DFT results

YGa6As7 (R3m)
functional: r2SCAN
directionally averaged hole effective mass (harmonic mean): 0.200 m_0

CdSiAsP (I212121), As vacancy
functional: HSE06
(3+/2+) thermodynamic transition level above the valence band edge: 0.13 eV
(3+/2+) thermodynamic transition level below the conduction band edge: 1.71 eV
(2+/+) thermodynamic transition level above the valence band edge: 0.14 eV
(2+/+) thermodynamic transition level below the conduction band edge: 1.71 eV
(+/0) thermodynamic transition level above the valence band edge: 0.58 eV
(+/0) thermodynamic transition level below the conduction band edge: 1.27 eV

CH glass (atomic ratio C:H = 58:42, density 2.043 g/cm³)
functional: r²SCAN+rVV10
remark: a learned potential made the glass
modulus of elasticity in tension: 192.360 GPa
average coordination number: 3.504
average bond length: 1.486 Å
energy of formation: 0.184 eV/atom
pressure (p): 11.391 GPa

Ba2AgTaO6 (Fm-3m)
functional: HSE06
calculated lowest direct bandgap: 1.77 eV
calculated fundamental gap including spin–orbit effects: 1.66 eV

amorphous Si60Ca30Al10 oxide
functional: r²SCAN+rVV10
remark: a learned potential made the glass
amorphous limit of thermal conductivity (Cahill–Pohl) at 300 K: 1.0 W/(m·K)
Cahill-Pohl minimum thermal conductivity at high temperature: 1.2 W/(m·K)
compressional wave velocity: 5.69 km/s
shear-wave velocity VS: 3.18 km/s

AlSb(001)/Ga interface
functional: r2SCAN
interfacial energy γ: 0.365 J m⁻²

μ-phase Ta7Fe6
functional: r2SCAN
thermal pressure coefficient along the a axis at 300 K: 4.0 MPa/K
thermal pressure coefficient along the b axis at 300 K: 4.0 MPa/K
thermal pressure coefficient along the c axis at 300 K: 2.9 MPa/K

HfZrON2 (I4mm), mobile electrons
functional: r²SCAN + spin-orbit coupling
peak τ-scaled power factor σS²/τ at 300 K: 10 ×10¹⁰ W/(m K² s)
peak τ-scaled power factor σS²/τ at 600 K: 20 ×10¹⁰ W/(m K² s)
peak τ-scaled power factor σS²/τ at 900 K: 29 ×10¹⁰ W/(m K² s)

La3Mn2N6 (I4/mmm), double counting: following, bands: r2scan, kelvin: 600
functional: r²SCAN+DMFT at 600 K, paramagnetic
DMFT bandgap Eg in the PM phase: 0.0 eV
DMFT persistent local moment: 2.19 μ_B
instantaneous local moment from dynamical mean-field theory: 2.69 μ_B

Sc6P5 (C2/m)
functional: r2SCAN
DOS at EF: 0.25 per eV per atom

V3S4 (C2/m)
functional: r2SCAN
imaginary part of the interband dielectric function at 0.5 eV: 7.5
imaginary part of the interband dielectric function at 0.75 eV: 4.8
imaginary part of the interband dielectric function at 1 eV: 9.0
imaginary part of the interband dielectric function at 1.25 eV: 12
imaginary part of the interband dielectric function at 1.5 eV: 11
imaginary part of the interband dielectric function at 2 eV: 8.5

MgV4S8 (P-1)
functional: r2SCAN
electron effective mass m*: 5.00 m_0

GeTe2 (Fdd2)
functional: r²SCAN+rVV10
K/μ: 1.82
longitudinal wave velocity: 2.49 km/s
shear wave velocity: 1.40 km/s
Debye sound velocity vD: 1.56 km/s
Debye temperature TD: 140 K
amorphous limit of the lattice thermal conductivity: 0.27 W/(m·K)

Ba4SrSn5O15 (R-3m), oxygen monovacancy, Wyckoff 9e, fractional coordinates (0.5, 0, 0), defect formation energy minimized over allowed chemical potentials
functional: r²SCAN with HSE06 band edges
remark: further charges may be stable; The perfect crystal gains by a distortion that a defect or a carrier set off in another calculation, so it is probably unstable at 0 K, and these numbers are for the undistorted form
charge-state +2 formation energy (EF at the VB maximum): -3.85 eV
charge-state +1 formation energy (EF at the VB maximum): -1.36 eV
charge-state 0 formation energy (EF at the VB maximum): 1.23 eV

K2BaCeSe4 (P2/m)
functional: r²SCAN+rVV10
splitting of the top two valence bands: 0.12 eV

LaNi4Au (F-43m)
functional: r2SCAN
net magnetic moment μ: 0.25 μB per atom

KCoIrCl6 (C2)
functional: r²SCAN+U+rVV10
θCW: -0.67 K

V2OF4 (C2/c)
functional: r²SCAN+U
electric field gradient Vzz at V: 2.82 ×10²¹ V/m²
ηQ(V): 0.78
V quadrupolar coupling magnitude: 3.55 MHz
highest pure quadrupole resonance frequency of vanadium: 0.711 MHz
electric field gradient Vzz at O: -1.36 ×10²¹ V/m²
ηQ(O): 0.26

H-terminated diamond(001)/Mo3Os interface
functional: r²SCAN with HSE06 band edges
remark: this method failed its lab check
barrier height ΦBn: 4.66 eV
barrier height ΦBp: 0.64 eV

Mg15ZnO16 (P4/mmm)
functional: r2SCAN
stiffness coefficient c11: 355 GPa
stiffness coefficient c12: 50.2 GPa
stiffness coefficient c13: 99.8 GPa
stiffness coefficient c33: 306 GPa
stiffness coefficient c44: 152 GPa
stiffness coefficient c66: 102 GPa

Ti2N (R-3m)
functional: BLYP
remark: doubtful: the cell is unstable against strain in DFT
stiffness matrix element C11: 289.0 GPa
stiffness matrix element C12: 97.97 GPa
stiffness matrix element C13: 82.39 GPa
stiffness matrix element C33: 276.2 GPa
stiffness matrix element C44: -5.59 GPa

Ca2IrAuN (P4/mmm)
functional: r2SCAN
stiffness coefficient c11: 134 GPa
stiffness coefficient c12: 30.2 GPa
stiffness coefficient c13: 49.5 GPa
stiffness coefficient c33: 429 GPa
stiffness coefficient c44: 31.6 GPa
stiffness coefficient c66: 30.1 GPa

BaAu2GeSeS3 (P1)
functional: r²SCAN + spin-orbit coupling
remark: The undoped crystal's own electrons and holes change the coefficient by 10 μV/K or more up to 10¹⁸ per cm³ at 900 K, and the second set's often at heavier doping and lower temperature too. Those values hang on the gap, and on giving electrons and holes the same relaxation time. r2SCAN usually makes a gap too narrow. HSE06 gives these bands a gap of 1.44 eV
S_undoped(600 K) with DOS scattering: -364 uV/K
S_undoped(900 K) with DOS scattering: -168 uV/K

Rh3ZnGa2 (P4/mmm)
functional: v2-sregTM
density of states within about 0.2 eV of the Fermi energy: 0.219 states/eV per atom